Computed values

Crystal	Symmetry	Functional	non-4f contribution to the total magnetic moment [μB per formula unit]
BaTm2CoO5	Pnma	r2SCAN+U	0.00
orthorhombic Ba2HoCu4O8	Cmmm	DFT (r2SCAN)	0.00